Mg1 P4 Rh6 (P$\bar{6}$m2)
functional: r2SCAN
d$_{NN}$(Rh–P): 2.31 Å
d$_{NN}$(Mg–P): 2.88 Å